Formula; Symmetry; Functional; Result
NdCu2Ga2; I4/mmm; DFT-r2SCAN; volume of the conventional unit cell (Z = 2) 176.6 Å³
TiCoSi4; Amm2; MACE-MPA-0 (machine-learned potential); unit cell volume (12 atoms) 153.2 Å³